We ran r2SCAN+U+rVV10 on monoclinic CsRbFe<sub>2</sub>I<sub>8</sub> (C2/m) and found that its mean spins with what they induce (Fe) is 5 μB.

We ran r2SCAN+rVV10 on trigonal YbI<sub>2</sub> (P-3m1) and found that its isochoric specific heat at 298 K is 0.173 J/(g K).

When the (111) surface of Tm2MgSe4 (Fd-3m) (ending in half a plane of Tm over Mg) is calculated with r2SCAN+rVV10, the surface energy is 0.89 J/m².

As measured, LuSBr (Pmmn) has a density of 5.67 g/cm³ (FeOCl type, X-ray density). We ran r2SCAN+rVV10 on orthorhombic LuSBr (Pmmn) and found that its energy above hull is 0.0 meV/atom, its cohesive energy is 5.28 eV/atom and its density is 5.77 g/cm³.

When a Hf<sub>3</sub>AlN(001) [Cmcm]/ScPd<sub>3</sub>(111) [Pm-3m] junction is calculated with r2SCAN+rVV10, the work of separation is 3.68 J/m², the shortest distance across is 2.38 Å and the contact potential is -0.54 eV.

We ran r2SCAN on Ba2ZnB2S6 (C2/m) and found that its distance to the next valence band is 0.00 eV.

When monoclinic Cu<sub>3</sub>GeO<sub>4</sub> (C2/m) (temperature: 300) is calculated with r2SCAN+U (remark: without scattering by spins), the lattice thermal conductivity in its best direction at 300 K by the Boltzmann equation in r2SCAN+U is 32.96 W/(m K), the mean lattice thermal conductivity with one isotope of each element at 300 K by the Boltzmann equation in r2SCAN+U is 24.80 W/(m K), the lattice thermal conductivity along a at 300 K by the Boltzmann equation in r2SCAN+U is 32.56 W/(m K), the lattice thermal conductivity along b at 300 K by the Boltzmann equation in r2SCAN+U is 27.82 W/(m K) and the lattice thermal conductivity along c at 300 K by the Boltzmann equation in r2SCAN+U is 12.06 W/(m K).

We ran r2SCAN on orthorhombic Ba<sub>2</sub>Ag<sub>3</sub>Zn (Fmmm) and found that its interband ε2 (3 eV) is 3.3 and its interband ε2 (5 eV) is 3.2.

We ran PET-OMat-S (machine-learned potential) on MgHgS2 (Cm) (+1% biaxial strain in the (001) plane) and found that its energy relative to the unstrained cell is 1.020 meV/atom and its mean in-plane stress, positive in tension is 0.632 GPa.

When rhombohedral Zr<sub>2</sub>V<sub>3</sub>Fe (R-3m) is calculated with r2SCAN, the interband ε2 (3 eV) is 17 and the interband ε2 (5 eV) is 9.6.

When a neutral vacant Al site (VAl) in tetragonal BaAl<sub>2</sub>Si<sub>2</sub> (I4/mmm) (simulation box of 25 atoms) is calculated with LDA, the density of states within about 0.4 eV of the Fermi level is 0.371 states/eV per atom.

We ran r2SCAN on tetragonal BaGd<sub>2</sub>PtO<sub>5</sub> (P4/mbm) and found that its shear modulus is 62.6 GPa, its Young's modulus is 164 GPa, its Poisson ratio is 0.31, its density is 9.31 g/cm³, its hydrostatic bulk modulus is 144 GPa and its universal anisotropy index is 0.27.

We ran r2SCAN+rVV10 with HSE06 band edges on a Ni-for-Sc substitution (NiSc) in orthorhombic ScAsS<sub>3</sub> (Pnma) and found that its unpaired electrons (charge +1) is 0.00, its unpaired electrons (charge 0) is 1 and its unpaired electrons (charge -1) is 2.

We ran r2SCAN on FePd (P4/nmm) and found that its elastic constant (C11) is 209 GPa, its elastic constant (C12) is 145 GPa, its elastic constant (C13) is 160 GPa, its elastic constant (C33) is 195 GPa, its elastic constant (C44) is 93.7 GPa and its elastic constant (C66) is 67.3 GPa.

When the monoclinic Sc<sub>8</sub>FeCu<sub>2</sub>(110) surface (C2/m) (film thickness 8.9 Å) is calculated with r2SCAN, the work function is 3.22 eV.

We ran r2SCAN on Hf2Ta2AlC3 (P63/mmc) and found that its calculated band gap is 0.00 eV.

When tetragonal Ba<sub>2</sub>IrNSe (P4/mmm) is calculated with r2SCAN+rVV10, the mean Bader basin volume (Ba) is 25.3 Å³, the mean Bader basin volume (Ir) is 26.4 Å³, the mean Bader basin volume (N) is 12.4 Å³ and the mean Bader basin volume (Se) is 35.0 Å³.

We ran HSE06 on a Sc-for-Mg substitution neighboring an Al-for-Mg substitution (ScMg–AlMg) in cubic MgO (Fm-3m) (remark: at or just beyond a band edge in HSE06) and found that its transition level above valence band (+1/0) is 6.78 eV and its transition level below conduction band (+1/0) is -0.24 eV.

When La on Sr's site in Ba6SrZr(BO3)6 (R-3) (in the growth that favours it most) is calculated with r2SCAN with HSE06 band edges (remark: further charges may be stable), the formation energy with Fermi level in mid gap is -0.91 eV.

When PbWO<sub>4</sub>-III (P2<sub>1</sub>/c) (temperature: 300) is calculated with r2SCAN, the lattice thermal conductivity along c at 300 K by the Boltzmann equation in r2SCAN is 0.79 W/(m K).

We ran r2SCAN+U and HSE06 on Ni5(PO4)4 (P-1) and found that its electronic permittivity is 4.25, its refractive index is 2.06, its birefringence is 0.428, its reflectance below the gap is 0.120, its electronic polarisability is 35.5 Å³ per formula unit and its highest polar longitudinal frequency is 1253 cm-1.

Measurements on unstrained GaN (P63mc) find a band gap of 3.4 eV (bulk). We ran HSE06 on hexagonal GaN (under +6.75% shear between [11-20] and [1-100]) and found that its calculated smallest direct gap is 2.967 eV.

When tetragonal Ag<sub>2</sub>GaBS<sub>4</sub> (I-4) is calculated with HSE06, the calculated band gap is 2.82 eV.

We ran r2SCAN with HSE06 band edges on interstitial S in KSnPS4 (P21/c) (in the growth that favours it most) (remark: further charges may be stable) and found that its formation energy with Fermi level in mid gap is 0.68 eV.